Calculated properties

OsPaBa2O8 (P-1); HSE06; max abs(m) in Os atomic spheres: 0.37 μB; max abs(m) in O atomic spheres: 0.11 μB
CeScB2O6 (R-3); HSE06; max abs(m) in Ce atomic spheres: 0.95 μB
MoVSr2O6 (Cmme); HSE06; max abs(m) in Mo atomic spheres: 0.90 μB; max abs(m) in V atomic spheres: 0.87 μB
MnAg2K3Cl9 (P-3m1); HSE06; max abs(m) in Mn atomic spheres: 4.21 μB